{"formula": "CaGeN2(001) contacted by Zr5Ge3(10-10)", "xc": "r²SCAN+rVV10 with HSE06 band edges", "remark": "this method failed a lab check: a barrier's change between two metals on one substrate", "electron barrier [eV]": 1.97, "hole barrier [eV]": 2.04}
{"formula": "ScB2/AlGaAs2(001) Schottky contact", "xc": "r²SCAN with HSE06 band edges", "remark": "this method failed its lab check", "electron barrier [eV]": 0.68, "hole barrier [eV]": 1.06}
{"formula": "W5Si3/AlGaN2(10-10) Schottky contact", "xc": "r²SCAN with HSE06 band edges", "remark": "this method failed its lab check", "electron barrier [eV]": 1.31, "hole barrier [eV]": 2.87}
{"formula": "Pnma NiSi(011) on P63/mmc BN(0001)", "xc": "r²SCAN+rVV10 with HSE06 band edges", "remark": "this method failed a lab check: a barrier's change between two metals on one substrate", "electron barrier [eV]": 3.06, "hole barrier [eV]": 2.46}
{"formula": "Fm-3m Pd(111) on P42/mnm NiF2(101)", "xc": "r²SCAN+rVV10 with HSE06 band edges", "remark": "this method failed a lab check: a barrier's change between two metals on one substrate", "electron barrier [eV]": 3.01, "hole barrier [eV]": 2.97}
{"formula": "R-3m PtCoO2(01-12) on F-43m ScAuSn(110)", "xc": "r²SCAN+rVV10 with HSE06 band edges", "remark": "this method failed a lab check: a barrier's change between two metals on one substrate", "electron barrier [eV]": 0.298, "hole barrier [eV]": -0.142}
{"formula": "monoclinic Ga2O3(100) contacted by Al(110), coincidence cell 2", "xc": "r²SCAN+rVV10 with HSE06 band edges", "remark": "this method failed a lab check: a barrier's change between two metals on one substrate", "electron barrier [eV]": -0.152, "hole barrier [eV]": 4.32}
{"formula": "Y on SiGe(001)", "xc": "r²SCAN with HSE06 band edges", "electron barrier [eV]": 0.23, "hole barrier [eV]": 0.80}
{"formula": "LaCuO2(01-12) contacted by Nb3B2(100)", "xc": "r²SCAN+rVV10 with HSE06 band edges", "remark": "this method failed a lab check: a barrier's change between two metals on one substrate", "electron barrier [eV]": 0.96, "hole barrier [eV]": 2.86}
{"formula": "LaZn on β-Ga2O3(100)", "xc": "r²SCAN with HSE06 band edges", "remark": "this method failed its lab check", "electron barrier [eV]": 0.01, "hole barrier [eV]": 4.18}
{"formula": "SiC(110) [F-43m] contacted by MgB2(10-11)", "xc": "r²SCAN+rVV10 with HSE06 band edges", "remark": "this method failed a lab check: a barrier's change between two metals on one substrate", "electron barrier [eV]": -0.05, "hole barrier [eV]": 2.28}
{"formula": "amorphous Hf0.7Si0.3O2 deposited on InGaSb2", "xc": "r²SCAN with hybrid band edges", "remark": "a learned potential made the glass; this method failed its lab check", "electron barrier [eV]": 3.314, "hole barrier [eV]": 3.467}